GFN1-xTB (tight binding) gives PbCSi6 (space group R3m) a cell volume (hexagonal axes) of 495.7 Å³ and a number of atoms in the cell of 24.
DFT (r2SCAN) predicts that Ge2IrRu (space group #26) has a unit cell volume of 119.1 Å³ and a number of formula units Z of 2.
DFT (r2SCAN) gives ThP2O7 (space group P21) a unit cell volume of 358.4 Å³ and a number of formula units Z of 2.
PBE+U gives CoCsF6Pt (space group #74) a unit cell volume (36 atoms) of 635.0 Å³ and a volume per atom of 17.64 Å³.
DFT (r2SCAN) predicts that Cu6Ga3S4Sc2Si25Zr17 (space group #38) has a cell volume (Z = 2) of 1900 Å³.
DFT (r2SCAN) gives Fe8Hf3In2Zr3 (space group #8) a volume of the unit cell (32 atoms) of 485.4 Å³ and a volume per atom of 15.17 Å³.
optB88-vdW predicts that 3R-MoSSe has a unit-cell volume (hexagonal axes, Z = 3) of 176.0 Å³.
PET-MAD-S 1.6+D3(BJ) (machine-learned potential) gives AlF5Li2 (space group #123) a unit cell volume of 95.11 Å³ and a number of atoms in the cell of 8.
SevenNet-0 (machine-learned potential) predicts that PbCl2-type BaI2 has a unit cell volume (12 atoms) of 532.8 Å³.
DFT (r2SCAN) predicts that SrRh2As2 (space group I4/mmm) has a unit-cell volume (Z = 2) of 199.2 Å³.
DFT (LDA) predicts that 1T-Te2Ti (space group #164) has a unit cell volume (Z = 1) of 73.04 Å³ and a volume per atom of 24.35 Å³.
MACE-MPA-0 (machine-learned potential) gives tetragonal P2Zn3 a volume of the conventional unit cell of 758.4 Å³ and a number of atoms in the cell of 40.
DFT (r2SCAN) predicts that Bi6CaO20P4 (space group #2) has a cell volume (31 atoms) of 419.1 Å³.
HSE06+D3 predicts that C6H6S6 (space group #14) has a unit-cell volume (36 atoms) of 505.4 Å³.
DFT-PBEsol predicts that CuInSn (space group R-3m) has a unit cell volume (hexagonal axes, Z = 6) of 378.3 Å³ and a volume per atom of 21.02 Å³.
DFT (r2SCAN) predicts that La2O5SrZn (space group #130) has a unit cell volume of 542.2 Å³ and a number of atoms in the cell of 36.
DFT (r2SCAN) gives CrFeNi2 (space group #51) a cell volume (8 atoms) of 91.84 Å³.
PET-OMat-S (machine-learned potential) gives CaCuScTe3 (space group #11) a volume of the conventional unit cell of 331.4 Å³ and a number of atoms in the cell of 12.
DFT-PBEsol predicts that β1-PdZn has a cell volume V (Z = 1) of 27.47 Å³ and a volume per atom of 13.73 Å³.
DFT-PBEsol predicts that InMoS8SiY (space group #119) has a cell volume V of 565.6 Å³, a number of formula units Z of 2 and a volume per atom of 23.57 Å³.
hybrid DFT (HSE06) gives AlBIn4Ir4 (space group #12) a conventional cell volume (Z = 2) of 333.6 Å³.
DFT (r2SCAN) predicts that C2Nb6P3Sn (space group #187) has a cell volume V of 182.4 Å³ and a number of formula units Z of 1.
DFT (r2SCAN) predicts that Br4CuTl (space group #83) has a cell volume (Z = 1) of 201.5 Å³.
revPBE gives MnP-type IrSi (space group #62) a conventional cell volume of 116.2 Å³ and a number of formula units Z of 4.
hybrid DFT (HSE06) predicts that InAlSiSe4 (space group I222) has a volume of the unit cell of 413.3 Å³ and a number of formula units Z of 2.
GAM predicts that CoInMn2 (space group #216) (remark: doubtful) has a cell volume V of 253.9 Å³, a number of atoms in the cell of 16 and a volume per atom of 15.87 Å³.
PET-OMat-S (machine-learned potential) gives Al2Cu3Hf2Ni (space group #156) a unit-cell volume (Z = 1) of 120.0 Å³.
hybrid DFT (HSE06) gives AgCdS2Tl (space group #13) a cell volume V of 273.7 Å³ and a number of atoms in the cell of 10.
DFT (r2SCAN) gives sinoite (N2OSi2) a cell volume (Z = 4) of 237.4 Å³.
DFT-PBEsol predicts that GeLi8O6 (space group #148) has a volume of the conventional unit cell (hexagonal axes) of 361.5 Å³, a number of formula units Z of 3 and a volume per atom of 8.033 Å³.
DFT (r2SCAN) gives N3TaTi2 (space group #187) (remark: doubtful) a unit-cell volume of 61.23 Å³ and a number of formula units Z of 1.
PET-OMat-S (machine-learned potential) gives MgMn2O3 (space group #12) a cell volume V of 261.6 Å³ and a number of atoms in the cell of 24.